Simulation summary

r2SCAN+rVV10 predicts that K4ZnBi2 (space group R-3m) has an enthalpy of formation of -0.46 eV atom⁻¹.
r²SCAN gives As$_{4}$Cu$_{2}$Mn$_{2}$Sr$_{3}$ (space group P$\bar{3}$m1, trigonal) a V$_{zz}$(Mn) of -1.05 ×10²¹ V/m², a quadrupole asymmetry parameter for manganese of 0.00, a magnitude of the Mn quadrupole coupling constant of 8.35 MHz, a highest Mn NQR frequency of 2.51 MHz, a V$_{zz}$(Cu) of 10.4 ×10²¹ V/m² and a quadrupole asymmetry parameter for copper of 0.00.
r2SCAN+rVV10 shifted to the HSE06 gap predicts that LiPaRbSe$_{3}$ (space group Cmcm, orthorhombic) has a long-wavelength refractive index of 2.18, an electronic contribution to the dielectric constant of 4.74, a n(589 nm) of 2.27, a birefringence Δn at long wavelengths of 0.172, an optical birefringence at 589 nm of 0.210 and a threshold energy for direct absorption of 1 per micrometer of 2.64 eV.
r²SCAN predicts that Cr$_{6}$Ge$_{6}$Tb (space group Amm2, orthorhombic) has an average Tb Bader charge of 1.51 e, an average Cr Bader charge of 0.51 e and an average Ge Bader charge of -0.76 e.
r²SCAN gives BaTiF6 (space group R-3m) a V$_{zz}$(Ba) of 5.65 ×10²¹ V/m², a quadrupole asymmetry parameter for barium of 0.00, a magnitude of the Ba quadrupole coupling constant of 32.2 MHz, a highest Ba NQR frequency of 16.1 MHz, a V$_{zz}$(Ti) of -1.50 ×10²¹ V/m² and a quadrupole asymmetry parameter for titanium of 0.00.
r2SCAN+rVV10 gives In3AsP2 (space group Cc) an energy above hull (E$_{hull}$) of 2 meV atom⁻¹, a cohesive energy of 3.37 eV atom⁻¹ and a density ρ of 5.06 g/cm³.
r²SCAN gives Ca$_{7}$Pt$_{4}$Sr$_{3}$ (space group C2/m, monoclinic) a Pt 5d PDOS per atom integrated over occupied states of 9.5 and a centre of gravity of the occupied Pt 5d states with respect to the Fermi energy of -2.90 eV.
r²SCAN gives CaIrO$_{6}$Sr$_{3}$ (space group R$\bar{3}$c, rhombohedral) a phonon free energy at 50 K of 53 meV atom⁻¹, a phonon free energy at 100 K of 51 meV atom⁻¹, a phonon free energy at 200 K of 40 meV atom⁻¹, a phonon free energy at 298 K of 20 meV atom⁻¹, a phonon free energy at 600 K of -80 meV atom⁻¹ and a phonon free energy at 1000 K of -270 meV atom⁻¹.
r2SCAN+rVV10 predicts that NbAs (001) (I4$_{1}$md) with a Sn (101) (I4$_{1}$/amd) overlayer, fit 4 has a minimum atom–atom distance between film and substrate of 2.87 angstrom.
r2SCAN with the gap of HSE06, with independent particles gives Al7BN8 (space group Cm) a highest principal refractive index n$_{max}$ (450 nm) of 2.10.
r²SCAN gives CaAg2Si2 (space group P4/nmm) a Ca-3d N(E$_{F}$) per eV per Ca atom of 0.26, an Ag-4d N(E$_{F}$) per eV per Ag atom of 0.097 and a Si-3p N(E$_{F}$) per eV per Si atom of 0.53.
r2SCAN+U+rVV10 gives Cl$_{6}$NaTiTl$_{2}$ (space group P$\bar{1}$, triclinic) an effective mass of electrons at an angle of 3° to the crystallographic a axis of 3.1 mₑ and a conduction-band effective mass at 3° to the b direction of 8.4 mₑ.
r²SCAN gives Tl2AlF5 (space group Cmcm) a bandgap calculated with spin–orbit coupling (SOC) of 4.11 eV.
r2SCAN+rVV10 predicts that I-42d AgGaSe2(103) on I-42d AgGaS2(103) has a work of separation (WoS) of 1.37 J/m², a minimum atom–atom distance between film and substrate of 2.29 angstrom and an interface dipole of -0.617 eV.
r2SCAN with HSE06 band edges predicts that substitutional sulfur on the fluorine site in CsF$_{2}$H$_{4}$N (space group Pnma, orthorhombic) (site 4c at 0.26 0.25 0.5, in equilibrium with the phases into which the crystal would decompose) (remark: further charges may be stable) has a formation energy at the VBM for charge state +3 of -5.90 eV, a formation energy at the VBM for charge state +2 of -3.33 eV, a formation energy at the VBM for charge state +1 of -1.16 eV, a formation energy at the VBM for charge state 0 of 1.98 eV and a formation energy at the VBM for charge state -1 of 6.31 eV.
vdW-DF3-opt2 predicts that rock-salt CrN (space group Fm-3m) (remark: in its own antiferromagnetic order) has a total magnetic moment per atom of 0.00 μB/atom.
r²SCAN predicts that the (100) surface of Al$_{4}$LaPd (space group Cmcm, orthorhombic) (Al4LaPd-terminated, with Al4LaPd beneath) has a surface energy of 1.22 J/m².
r²SCAN gives Ag$_{4}$Ca$_{2}$Sr (space group Immm, orthorhombic) an average Sr Bader charge of 1.40 e, an average Ca Bader charge of 1.35 e and an average Ag Bader charge of -1.03 e.
r2SCAN+rVV10 with HSE06 band edges predicts that the Ru (0001)/CaTiO$_{3}$ (001) interface has a φ$_{Bn}$ of 0.31 eV.
MACE-MPA-0 (machine-learned potential) gives VCu3 (space group Pm-3m) a wavenumber of the lowest-lying optical phonon at the Brillouin zone centre (negative if imaginary) of 137.3 cm-1.
r²SCAN predicts that substitutional indium on the ruthenium site in O$_{6}$Ru$_{2}$Sr (space group P$\bar{3}$1m, trigonal) (16.7% In) (remark: doubtful: the moment doesn't fit the electron count, so bands are partly filled on this k-mesh) has a net spin magnetisation per cell of 1.136 μ_B and a largest atomic spin magnetic moment of 1.467 μ_B.
r²SCAN gives AgAu$_{3}$Ba$_{2}$Ga$_{4}$ (space group P$\bar{4}$m2, tetragonal) a cell volume per atom of 22.9 Å³ per atom.
GGA-PBEsol predicts that C$_{3}$Mo$_{4}$TaV (space group P3m1, trigonal) has a cell volume per atom of 12.2 Å³ per atom.
r²SCAN predicts that MoMnIrSi (space group F-43m) has a slope of ln(magnetic moment) vs. ln(volume) of 1.75 and a bulk modulus under hydrostatic loading of 237 GPa.